DFT results

Within r2SCAN+U, Sc2CrMoN4 (No. 9) is found to have a magnetic moment per atom of 0.00 Bohr magnetons per atom.